Calculated properties

With DFT (r2SCAN), we obtain for Mg6Zn2Ga [Immm] a G of 19.9 GPa, a Young's modulus of 52.6 GPa, a Poisson ratio (ν) of 0.32, a volumetric mass density of 3.22 g/cm³, a bulk modulus B of 48.6 GPa and an elastic anisotropy (universal index) of 0.58.
With OFR2, we obtain for Mg<sub>2</sub>Zn<sub>3</sub>S<sub>4</sub>Se [Cm] a directional harmonic mean hole mass ⟨1/m<sub>h</sub>*⟩⁻¹ of 0.599 m₀.
With HSE06+SOC, we obtain for BaCuP [P6<sub>3</sub>/mmc] an undoped Seebeck coefficient at room temperature in the density-of-states scattering model of 49 μV/K, an undoped Seebeck coefficient at 600 K in the density-of-states scattering model of 50 μV/K and an undoped Seebeck coefficient at 900 K in the density-of-states scattering model of 44 μV/K.
Calculations on CaLa<sub>2</sub>FeO<sub>6</sub> [C2/m] with r2SCAN+U and HSE06 yield a static k value of 45.9.
Calculations on PbCu2MnCl8 [P-1] with r2SCAN+U+rVV10 yield a D(E<sub>F</sub>) with spin-orbit interaction of 0.31 per eV per atom.
With r2SCAN+SOC, we obtain for LiCaOCl [P6<sub>3</sub>mc] a valence-band spin splitting of 0.00 meV and a spin splitting of the conduction band of 0.00 meV.
Calculations on a SrRuFeGe2(100) slab [I-4m2] (4.1-Å-thick slab) with DFT (r2SCAN) yield a calculated E<sub>g</sub> of 0.00 eV.
With r2SCAN+rVV10, we obtain for NaLiAg<sub>2</sub>I<sub>4</sub> [I-4] an Ag 4d electron count per atom (filled states) of 10, a normalized first moment of the occupied Ag 4d projected density of states about the VBM of -2.52 eV, an I 5p electron count per atom (filled states) of 5.6 and a normalized first moment of the occupied I 5p projected density of states about the VBM of -1.82 eV.
Calculations on amorphous Sn70Si21Ga9 oxide with r2SCAN+rVV10 (remark: a learned potential made the glass) yield a harmonic specific heat at 500 K of 0.504 J/g·K and a harmonic specific heat at 600 K of 0.525 J/g·K.
Calculations on BaPtS<sub>6</sub> [P-1] with r2SCAN+rVV10 yield an effective mass of electrons of 0.99 m₀.
With DFT (r2SCAN), we obtain for HfZr<sub>4</sub>Rh [C2/m] an ε<sub>1</sub> at 633 nm of -4.4 and an imaginary part of the dielectric constant at a wavelength of 633 nm of 24.
With DFT (r2SCAN), we obtain for Dy<sub>2</sub>Cr<sub>2</sub>C<sub>3</sub> [C2/m] a Dy 5d electron count per atom (filled states) of 2.0, a Cr 3d electron count per atom (filled states) of 5.0, an E<sub>F</sub>-referenced center of mass of the occupied Cr 3d partial DOS of -2.76 eV, a C 2p electron count per atom (filled states) of 3.2 and an E<sub>F</sub>-referenced center of mass of the occupied C 2p partial DOS of -3.60 eV.
Calculations on the point defect V<sub>Si</sub> in sphene (CaTiSiO<sub>5</sub>) [C2/c] with r2SCAN with HSE06 band edges (remark: further charges may be stable) yield a zero-phonon transition energy for hole capture by the q = -3 defect of 2.36 eV and a classical hole capture barrier from the configuration coordinate diagram (initial charge -3) of 0.02 eV.
With DFT (r2SCAN), we obtain for TaV<sub>2</sub>Ru [F-43m] a magnetic polarization J of 0.15 T and an electron spin polarisation at ε<sub>F</sub> of -56 %.
With r2SCAN with HSE06 band edges, we obtain for the point defect Zr<sub>Sc</sub> in wolframite-type ScTaO<sub>4</sub> a zero-phonon transition energy for hole capture by the q = 0 defect of 5.07 eV, a Franck–Condon relaxation energy on hole trapping by the 0 charge state of 0.88 eV, an average vibrational quantum for hole capture by a center of charge 0 of 82 meV, a Huang–Rhys factor S (lower bound, hole capture, q = 0) of 10.7, a classical hole capture barrier from the configuration coordinate diagram (initial charge 0) of 5.00 eV and a luminescence band maximum for radiative capture of a hole by the defect with charge 0 of 4.19 eV.
With r2SCAN+rVV10, we obtain for Rb<sub>2</sub>NaEuBr<sub>6</sub> [Fm-3m] a distance to the convex hull of 55 meV per atom, a crystal binding energy relative to isolated atoms of 3.29 eV/atom and a volumetric mass density of 3.86 g/cm³.